When K2Nd2IrO7 (R-3c) is calculated with r²SCAN, the largest sphere-integrated spin magnetic moment (4f moments omitted) is 1.17 μ_B and the stabilization energy of the best altermagnetic state over the best competing magnetic state is -13 meV per magnetic atom.